DFT results

RhCo3Zn4 (P4/mmm) / DFT-PBEsol / unit-cell volume 95.05 Å³ / number of formula units Z 1
rhombohedral Hf4Te3SH4Br4 (#160) / HSE06+D3 / unit-cell volume (hexagonal axes, Z = 3) 969.6 Å³
tetragonal PrNiB4 (#139) / DFT (r2SCAN) / unit-cell volume (Z = 8) 513.6 Å³
rhombohedral YGaAl2O6 (#146) / revPBE / unit-cell volume (hexagonal axes) 317.9 Å³ / number of formula units Z 3